Calculated properties

compound	space group	system	functional	remark	result
orthorhombic BeSiN2	-	holes in the valence band	PBEsol on HSE06 bands	Along at least one direction, the mobility isn't converged	charge-carrier drift mobility μ at a temperature of 300 K 76 cm2/V·s; 300 K thermoelectric weighted mobility (μW) 250 cm2/V·s; carrier diffusion coefficient at room temperature 2.0 cm²/s; τm(300 K) 68 fs; 300 K effective mass for conductivity calculations 1.6 m₀; total density-of-states effective mass at room temperature 2.2 m₀
Sm2O3	P-3m1, No. 164	-	r²SCAN	-	root-mean-square displacement of Sm along one axis at 0 K 0.031 Å; root-mean-square displacement of O along one axis at 0 K 0.058 Å
PtCoV2	P4/mmm, No. 123	-	r²SCAN	-	d ln μ/d ln V of the magnetic moment μ 3.30; bulk modulus 228 GPa
Au2CuLa8	C2/m, No. 12	-	r²SCAN	-	worst-axis resistivity scaling figure of merit ρ0 × λ 26.7 ×10⁻¹⁶ Ω m²
NiSi64	P-43m, No. 215	-	r2SCAN + spin-orbit coupling	The undoped crystal's own electrons and holes change the coefficient by 10 μV/K or more up to 10¹⁸ per cm³ at 600 K and up to 10¹⁹ at 900 K, and the second set's often at heavier doping and lower temperature too. Those values, of which some even have their sign reversed, hang on the gap, and on giving electrons and holes the same relaxation time. HSE06 gives these bands a gap of 0.98 eV	intrinsic carrier concentration at room temperature 5.3e+14 cm⁻³; intrinsic carrier concentration at 600 K 3.8e+17 cm⁻³; intrinsic carrier concentration at 900 K 4.7e+18 cm⁻³
Sn2GePb5	Cmm2	-	r²SCAN	without LO-TO splitting	highest optical phonon frequency at Γ 185 cm-1
(H3O)Br·2H2O	P1	-	r2SCAN+rVV10 shifted to the HSE06 gap	-	long-wavelength limit of the optical refractive index n∞ 1.57; ε∞ 2.45; real part of the complex refractive index at 589 nm 1.58; long-wavelength birefringence 0.051; 589 nm birefringence 0.053; Abbe's number 46
Ga4CuNi2Ca	R-3m, No. 166	-	r²SCAN	-	volume-normalized absorption cross section of a small nanosphere in water (400–700 nm) 22 μm²/μm³; volume-normalized absorption cross section of a small nanosphere in water (700–1350 nm) 5.3 μm²/μm³